Calculated properties

r2SCAN+U predicts that Tl2SrUF8 (space group Pmmm, no. 47) has a net moment of 0.00 μB/formula unit.

TM predicts that CuSiF6 (space group P-1, no. 2) has a total spin moment of 1.00 μB per formula unit.